{"formula": "Mg1 Ta2 Ti1", "sg": "P4/mmm", "xc": "LAK", "unit cell volume (Z = 1) [Å³]": 76.44, "volume per atom [Å³]": 19.11}
{"formula": "sillenite-type Bi12SiO20", "xc": "LDA", "unit cell volume [Å³]": 984.1, "number of atoms in the cell": 66}
{"formula": "C1 Ge3 V5", "sg": "P6_3/mcm", "xc": "r²SCAN", "unit cell volume (18 atoms) [Å³]": 228.6, "volume per atom [Å³]": 12.70}
{"formula": "Ga4PAsSb2", "sg": "Pm", "xc": "r²SCAN", "unit cell volume [Å³]": 199.8, "number of atoms in the cell": 8}
{"formula": "LiZn3Ga", "sg": "P21/m", "xc": "r²SCAN", "unit cell volume (Z = 2) [Å³]": 147.2}
{"formula": "Ca1 O3 Ti1", "sg": "P4mm", "xc": "CHGNet 0.3.0 (machine-learned potential)", "unit cell volume [Å³]": 63.53, "number of formula units Z": 1}
{"formula": "Ni1 Sc3 Si3", "sg": "C2/m", "xc": "r²SCAN+rVV10", "unit cell volume (28 atoms) [Å³]": 463.4}
{"formula": "Na5Cu5O6F2", "sg": "P21/m", "xc": "r²SCAN", "unit cell volume [Å³]": 419.0, "number of atoms in the cell": 36}
{"formula": "A15 Ti3Ir", "sg": "Pm-3n", "xc": "PET-OMat-S (machine-learned potential)", "unit cell volume (8 atoms) [Å³]": 126.0, "volume per atom [Å³]": 15.75}
{"formula": "Cu1 In1 Se4 Zn2", "sg": "Fmm2", "xc": "PBE+D3", "unit cell volume [Å³]": 761.2, "number of formula units Z": 4}
{"formula": "KVO3·H2O", "sg": "Pnma", "xc": "r²SCAN", "unit cell volume [Å³]": 400.3, "number of atoms in the cell": 32}
{"formula": "Pt3In2P2", "sg": "R-3m", "xc": "r²SCAN+rVV10", "unit cell volume (hexagonal axes, 21 atoms) [Å³]": 380.7, "volume per atom [Å³]": 18.13}
{"formula": "Nb6 Pt1 Rh1", "sg": "Pm-3", "xc": "HSE06", "unit cell volume (Z = 1) [Å³]": 135.1}
{"formula": "Bi1 Br1 Cd1 O2", "sg": "I4mm", "xc": "r²SCAN+rVV10", "unit cell volume [Å³]": 187.4, "number of atoms in the cell": 10}
{"formula": "O8 Sr1 Te3", "sg": "P4_2/m", "xc": "r²SCAN", "unit cell volume [Å³]": 319.9, "number of atoms in the cell": 24, "volume per atom [Å³]": 13.33}
{"formula": "Pb2(PO4)I", "sg": "P21/c", "xc": "r²SCAN", "unit cell volume [Å³]": 648.3, "number of atoms in the cell": 32}
{"formula": "C3 Hf1 Ta1 V1", "sg": "C2/c", "xc": "PET-MAD-S 1.6 (machine-learned potential)", "unit cell volume [Å³]": 259.7, "number of formula units Z": 4}
{"formula": "Rb2GeClBr3", "sg": "Immm", "xc": "PBEsol", "unit cell volume (14 atoms) [Å³]": 474.4}
{"formula": "As1 Pt5 Y1", "sg": "P4/mmm", "xc": "MACE-MPA-0 (machine-learned potential)", "unit cell volume (7 atoms) [Å³]": 121.6}
{"formula": "Pb2 S1 Te1", "sg": "R-3m", "xc": "r²SCAN", "unit cell volume (hexagonal axes, 12 atoms) [Å³]": 366.2}
{"formula": "Cd3F2BrCl3", "sg": "Fmm2", "xc": "PBEsol", "unit cell volume [Å³]": 987.0, "number of atoms in the cell": 36}
{"formula": "Ag2 I6 Re1", "sg": "P-62m", "xc": "r²SCAN+rVV10", "unit cell volume [Å³]": 596.7, "number of atoms in the cell": 18, "volume per atom [Å³]": 33.15}
{"formula": "O2 Se1", "sg": "Pmc2_1", "xc": "MACE-MPA-0+D3(BJ) (machine-learned potential)", "unit cell volume [Å³]": 177.5, "number of formula units Z": 4}
{"formula": "O10 Rh3 V2", "sg": "P4_2/mnm", "xc": "r²SCAN", "unit cell volume (30 atoms) [Å³]": 303.3}
{"formula": "LiAuC2", "sg": "P-6m2", "xc": "PBEsol", "unit cell volume [Å³]": 63.24, "number of atoms in the cell": 4}
{"formula": "Mo1 W1", "sg": "Ama2", "xc": "PBE", "unit cell volume [Å³]": 260.0, "number of formula units Z": 8, "volume per atom [Å³]": 16.25}
{"formula": "Co2 Se3", "sg": "R-3c", "xc": "PBEsol", "unit cell volume (hexagonal axes, Z = 6) [Å³]": 476.8, "volume per atom [Å³]": 15.89}
{"formula": "AgAlF6", "sg": "R-3", "xc": "SOGGA11", "unit cell volume (hexagonal axes) [Å³]": 355.7, "number of formula units Z": 3, "volume per atom [Å³]": 14.82}
{"formula": "VMoS4", "sg": "Pm", "xc": "HSE06+D3(BJ)", "unit cell volume (6 atoms) [Å³]": 95.78}
{"formula": "Bi2 Cl1 Lu1 O4", "sg": "P4/mmm", "xc": "PBEsol", "unit cell volume [Å³]": 128.6, "number of atoms in the cell": 8, "volume per atom [Å³]": 16.07}
{"formula": "Rb2K2AuBr2Cl", "sg": "P2/m", "xc": "PBEsol", "unit cell volume [Å³]": 292.1, "number of formula units Z": 1}
{"formula": "Be1 Cd3 Se3 Te1", "sg": "R3m", "xc": "HSE06", "unit cell volume (hexagonal axes, 24 atoms) [Å³]": 647.2, "volume per atom [Å³]": 26.97}